DFT results

We ran DFT-r2SCAN on MgCdS2 (space group Pna21) and found that its mean Bader basin volume (Mg) is 6.4 Å³, its mean Bader basin volume (Cd) is 20.4 Å³ and its mean Bader basin volume (S) is 34.6 Å³.